First-principles data

formula & space group & system & theory & remark & result \\
\hline
Ba2MgZnBi4 & I-4m2 & - & r2SCAN+rVV10 & - & interband ε2 (0.5 eV) 7.6; interband ε2 (0.75 eV) 6.6; interband ε2 (1 eV) 3.6; interband ε2 (1.25 eV) 2.9; interband ε2 (1.5 eV) 3.0; interband ε2 (2 eV) 6.1 \\
KHo2CuSe4 & Cmcm & at 300 K & r2SCAN+rVV10 & - & median free path (heat carriers) 32 nm; median speed (heat carriers) 1.8 km/s; median lifetime (heat carriers) 16 ps \\
Y4Zn3In & R-3m & - & DFT-r2SCAN & - & formation energy -0.45 eV per atom \\
Cd4BeS5 & I-4 & Li on Cd's site, in the growth that favours it most & r2SCAN with HSE06 band edges & further charges may be stable & formation energy with Fermi level in mid gap 0.24 eV \\
TiAl (101)/HfO2 (001) (tetragonal zirconia type) stack & - & - & r2SCAN+rVV10 & this method failed a lab check: a work of adhesion's change between two substrates & work of separation 1.87 J/m²; work of adhesion (at most twice the metal's surface energy) 1.87 J/m²; contact angle 95 degrees \\
GaSe2 & P1 & P-for-Se substitution (P_Se), site 1a at 0.5 0.89 0.24, in the growth that favours it most & r2SCAN+rVV10 with HSE06 band edges & - & formation energy with Fermi level at valence band top (charge 0) 1.50 eV; formation energy with Fermi level at valence band top (charge -1) 1.64 eV \\
CsTlHgBr6 & P312 & - & r2SCAN+rVV10 & - & electron density of states mass 0.93 m_e; effective density of conduction states at 300 K 2.3e+19 per cm³; distance to the next conduction band 1.10 eV; hole mass 6.8 m_e; hole density of states mass 11 m_e; effective density of valence states at 300 K 9.5e+20 per cm³ \\
Ca6HfS8 & Fm-3m & p-type transport & r2SCAN + SOC & - & Seebeck coefficient at 900 K (doping 1e+18 per cm³) 740 μV/K; Seebeck coefficient at 900 K (doping 1e+19 per cm³) 542 μV/K; Seebeck coefficient at 900 K (doping 1e+20 per cm³) 346 μV/K; Seebeck coefficient at 900 K (doping 1e+21 per cm³) 163 μV/K \\